Computed values

At the PBE0 level, strontium gallium oxide (Sr₂Ga₆O₁₁) in Pnnm, #58 shows an εs of 13.5.
According to r²SCAN, rubidium zinc sulfide (Rb₂Zn₃S₄) in Ibam, #72 has a stiffness matrix element C11 of 59.2 GPa, a stiffness matrix element C12 of 26.9 GPa, a stiffness matrix element C13 of 16.6 GPa, a stiffness matrix element C22 of 56.5 GPa, a stiffness matrix element C23 of 21.0 GPa and a stiffness matrix element C33 of 51.2 GPa.
According to r²SCAN, the (010) surface of Ti₄In intermetallic in Immm, #71 (slab thickness = 7.8 Å) has a mean NN distance of 2.797 Å, a slab thickness d between the centres of the outermost atoms of 6.228 Å and a shortest interatomic distance d_min of 2.750 Å.
At the r²SCAN+U level, vanadium oxide (VO₂) in P1̄, #2 (600 K) shows a lattice thermal conductivity along the a axis within a single 100 nm grain of 2.1 W/m-K, a lattice thermal conductivity along the b axis within a single 100 nm grain of 2.8 W/m-K and a lattice contribution to the thermal conductivity along c within one grain of size 100 nm of 2.5 W/m-K.
According to DD-RSH-CAM, C_P in ordered BeGeAs₀.₅P₁.₅ in C2, #5 (2b position, fractional coordinates 0, 0.78, 0.5) has a (-/0) charge transition level above the VBM of 0.04 eV and a (-/0) charge transition level below the CBM of 1.49 eV.
At the PBEsol+DMFT level, Ta3CrRu4 in Im-3m shows a long-time d-shell moment in the paramagnet (maximum over sites) of 3.701 Bohr magnetons and a largest instantaneous d-shell moment m_inst of 3.898 Bohr magnetons.
According to r²SCAN, ordered Cd₀.₅Zn₀.₅GeP₂ in I4̄, #82 has a shear elastic modulus of 46.0 GPa, a Young's modulus of 115 GPa, a ν of 0.26, a volumetric mass density of 4.38 g/cc, a bulk modulus of elasticity of 78.7 GPa and a universal anisotropy of 0.54.
According to r²SCAN, Sc2GeP in I41/amd has a net spin moment of 0.00 μB/atom.